Calculated properties

P on Si's site in amorphous Al2SiO5 was studied in hybrid DFT (HSE06) (remark: this method missed its lab check; a learned potential made the glass; HSE06 spreads holes too much in silica), where its standard deviation over sites of the vertical level above valence band (charge 0 to +1) equals 0.66 eV and its standard deviation over sites of the vertical level above valence band (charge -1 to 0) equals 0.58 eV.